Computed values

## SnIF (P3m1, No. 156)
r2SCAN meta-GGA results
total magnetic moment per formula unit: 0.00 μB